Calculated properties

crystal & space group & functional & result \\
\hline
K$_{2}$Na$_{3}$AuO$_{4}$ & C2/m & r2SCAN & elastic constant (C46) 2.6 GPa \\
ordered Ba$_{2.5}$Sr$_{0.5}$Zn$_{2}$ & P4/mmm & r2SCAN & elastic constant (C11) 37.3 GPa; elastic constant (C12) 8.6 GPa; elastic constant (C13) 9.8 GPa; elastic constant (C33) 31.5 GPa; elastic constant (C44) 12.4 GPa; elastic constant (C66) 12.9 GPa \\
La2CoGeN & P21/m & r2SCAN & elastic constant (C46) -3.2 GPa \\
Hf$_{4}$AlC$_{2}$Se & P$\bar{6}$m2 & r2SCAN & elastic constant (C11) 314 GPa; elastic constant (C12) 70.6 GPa; elastic constant (C13) 81.5 GPa; elastic constant (C33) 294 GPa; elastic constant (C44) 124 GPa \\
C$_{20}$H$_{36}$N$_{4}$O$_{10}$ & P$\bar{1}$ & r2SCAN+rVV10 & elastic constant (C44) 9.9 GPa; elastic constant (C55) 19.1 GPa; elastic constant (C66) 18.0 GPa; elastic constant (C14) 8.6 GPa; elastic constant (C15) -15.4 GPa; elastic constant (C16) -14.8 GPa \\
TlH$_{3}$As$_{4}$O$_{12}$ & P1 & r2SCAN & elastic constant (C44) 11.6 GPa; elastic constant (C55) 12.1 GPa; elastic constant (C66) 18.5 GPa; elastic constant (C14) 0.9 GPa; elastic constant (C15) -2.4 GPa; elastic constant (C16) 1.2 GPa \\
BaMg$_{2}$(BO$_{3}$)$_{2}$ & P$\bar{1}$ & r2SCAN & elastic constant (C44) 23.9 GPa; elastic constant (C55) 32.8 GPa; elastic constant (C66) 33.3 GPa; elastic constant (C14) -8.3 GPa; elastic constant (C15) 33.2 GPa; elastic constant (C16) -1.3 GPa \\
K$_{2}$CuVS$_{4}$ & Fddd & r2SCAN+rVV10 & elastic constant (C44) 7.3 GPa; elastic constant (C55) 8.4 GPa; elastic constant (C66) 18.0 GPa \\